r2SCAN meta-GGA run on Ba3O2(O2) in I4/mmm finished: unit cell volume = 275.8 Å³, number of atoms in the cell = 14, volume per atom = 19.70 Å³
DFT (PBEsol) run on manganese iron germanide (MnFeGe4) in I422, No. 97 finished: unit cell volume = 166.9 Å³, number of formula units Z = 2, volume per atom = 13.90 Å³
r²SCAN+U run on rubidium magnesium iron fluoride (Rb16MgFe15F48) in Fmmm, No. 69 finished: unit-cell volume (Z = 4) = 4640 Å³
DFT (PBEsol) run on Cd-La-Pd compound CdLaPd2 in R-3m, No. 166 finished: unit cell volume (hexagonal axes, Z = 3) = 255.9 Å³, volume per atom = 21.33 Å³
MACE-MPA-0 (machine-learned potential) run on barium lanthanum carbide (Ba3LaC4) in I4/mmm, No. 139 (remark: doubtful: it relaxed to a cell whose proportions differ from the given one's by over 8%) finished: cell volume V = 403.2 Å³, number of formula units Z = 2, volume per atom = 25.20 Å³
DFT (PBEsol) run on Zr-Nb-Mn compound Zr2Nb4Mn7 in R-3m, No. 166 finished: cell volume V (hexagonal axes, Z = 3) = 551.1 Å³
PET-MAD-S 1.6 (machine-learned potential) run on indium gold nitride (InAuN2) in R-3m, No. 166 finished: unit cell volume (hexagonal axes) = 150.9 Å³, number of atoms in the cell = 12
BLYP run on LiAg2SO4F in P-42m, No. 111 finished: cell volume V (Z = 1) = 126.6 Å³
DFT (PBEsol) run on PtSTe in Cm, No. 8 finished: unit-cell volume (Z = 6) = 384.2 Å³, volume per atom = 21.34 Å³
rev-vdW-DF2 run on KNbS2 in P63/mmc finished: unit cell volume (Z = 2) = 161.1 Å³
HSE06 hybrid DFT run on nickel phosphate in Cmce, No. 64 finished: volume of the unit cell = 502.8 Å³, number of formula units Z = 4
r2SCAN meta-GGA run on Mn2Ir in Cmmm finished: unit-cell volume = 165.5 Å³, number of atoms in the cell = 12
r2SCAN meta-GGA run on dysprosium iridium selenide (Dy6IrSe5) in C2/m, No. 12 finished: unit cell volume = 588.0 Å³, number of formula units Z = 2
PET-OMAD-S+D3(BJ) (machine-learned potential) run on Rh-Al-Ga compound Rh8AlGa7 in R3, No. 146 finished: cell volume V (hexagonal axes) = 639.8 Å³, number of formula units Z = 3
DFT (PBE) run on SbOF in P2/c finished: unit-cell volume = 327.8 Å³, number of formula units Z = 6
r²SCAN+U+rVV10 run on nickel aluminum oxide (Ni2Al2O5) in Pmma, No. 51 finished: unit cell volume (72 atoms) = 671.8 Å³
rVV10 run on Pb6SSeTe4 in P3m1, No. 156 finished: volume of the conventional unit cell = 400.8 Å³, number of formula units Z = 1
DFT (PBEsol) run on indium gallium aluminum arsenide (In3Ga2AlAs6) in C222, No. 21 finished: unit-cell volume (Z = 2) = 607.6 Å³
HSE06 hybrid DFT run on silver indium gallium oxide (AgIn7Ga24O48) in P1, No. 1 finished: volume of the conventional unit cell (80 atoms) = 912.0 Å³, volume per atom = 11.40 Å³
r2SCAN meta-GGA run on Ge3SiTe5 in P21/c, No. 14 finished: volume of the conventional unit cell = 2289 Å³, number of atoms in the cell = 72
DFT (PBE) run on Pb2SnZrO6 in Fm-3m finished: unit cell volume = 572.6 Å³, number of formula units Z = 4
DFT (PBE) run on hafnium tungsten nitride (HfWN2) in P4/mmm, No. 123 finished: unit cell volume (4 atoms) = 43.65 Å³
r²SCAN+rVV10 run on KGaHf2O6 in Cmcm finished: volume of the unit cell (Z = 4) = 585.6 Å³
DFT (PBEsol) run on Au-In compound AuIn2 in Fm-3m, No. 225 finished: cell volume = 279.3 Å³, number of formula units Z = 4
r²SCAN+rVV10 run on HgGeBr4 in C2/m, No. 12 finished: cell volume = 351.1 Å³, number of atoms in the cell = 12, volume per atom = 29.26 Å³
r²SCAN+D3(BJ) run on Tl4O4Cl2IBr in Fmm2, No. 42 finished: unit-cell volume = 1103 Å³, number of formula units Z = 4
r2SCAN meta-GGA run on LiTiPdIn in F-43m finished: cell volume (Z = 4) = 253.8 Å³
rMS-RPBEl run on tin germanide (Sn2Ge) in Fm-3m, No. 225 finished: unit-cell volume = 329.7 Å³, number of formula units Z = 4
r2SCAN meta-GGA run on calcium zirconium oxide (Ca2ZrO4) in Pbam, No. 55 finished: unit-cell volume (14 atoms) = 185.2 Å³
r2SCAN meta-GGA run on silver copper aluminum telluride (AgCuAlTe3) in P1, No. 1 finished: cell volume (6 atoms) = 171.6 Å³
rVV10 run on B2 ScCu in Pm-3m finished: volume of the conventional unit cell = 34.78 Å³, number of formula units Z = 1
r2SCAN meta-GGA run on Ta2VC2 in R-3m finished: unit cell volume (hexagonal axes, 15 atoms) = 178.2 Å³